Computed values

Formula; Symmetry; Method; Theoretical band-gap energy [eV]
Ga₃Al₂N₃P₂; Cm; DFT-r2SCAN; 0.56
CaMgHfZrN₄; P2/m; DFT-HSE06; 1.73
TaV₅Mo₆; Immm; DFT-r2SCAN; 0.00
Ba₂RhIr₃Sn₄; P4̄m2; DFT-HSE06; 0.00